| crystal | space group | system | functional | remark | result | expt. |
|---|---|---|---|---|---|---|
| Sr2ScBiO6 | R-3 | - | DFT (PBEsol) | - | one-third of the trace of the high-frequency dielectric tensor 4.932; polarization-averaged long-wavelength refractive index 2.221; optical anisotropy Δn (n_e − n_o) -0.022 | - |
| GaOPZn | #29 | - | DFT (r2SCAN) | - | one-third of the trace of the high-frequency dielectric tensor 7.202; polarization-averaged long-wavelength refractive index 2.684 | - |
| AsAuKRb | #40 | - | BLYP | doubtful | one-third of the trace of the high-frequency dielectric tensor 6.831; polarization-averaged long-wavelength refractive index 2.614 | - |
| MgO₃Ti | #221 | - | DFT (r2SCAN) | - | one-third of the trace of the high-frequency dielectric tensor 5.560; polarization-averaged long-wavelength refractive index 2.358; optical anisotropy Δn (n_e − n_o) 0.000 | MgO3Ti (geikielite (hexagonal), R-3): refractive index 2.19 (mean index) |
| LiLaYC3O9F | P3m1 | - | DFT (r2SCAN) | - | one-third of the trace of the high-frequency dielectric tensor 3.014; polarization-averaged long-wavelength refractive index 1.736; optical anisotropy Δn (n_e − n_o) -0.178 | - |
| chalcopyrite AgAlSe₂ | - | +2% uniaxial strain along [001], other dimensions held | HLE16 | - | one-third of the trace of the high-frequency dielectric tensor 4.870; polarization-averaged long-wavelength refractive index 2.207 | unstrained AgAlSe2 (chalcopyrite, I-42d): refractive index 2.47 |
| BeGeNa₂S₂Se₂ | #5 | - | DFT (PBEsol) | - | one-third of the trace of the high-frequency dielectric tensor 5.492; polarization-averaged long-wavelength refractive index 2.344 | - |
| Ba4CaSe5 | I4/mmm | on the lattice of Ba4CaTe5 | r2SCAN+D4 | - | one-third of the trace of the high-frequency dielectric tensor 4.500; polarization-averaged long-wavelength refractive index 2.121; optical anisotropy Δn (n_e − n_o) -0.004 | - |